Simulation summary

Mg2HgIn in P4/mmm was studied in r2SCAN, where its unit cell volume (Z = 1) equals 86.24 Å³.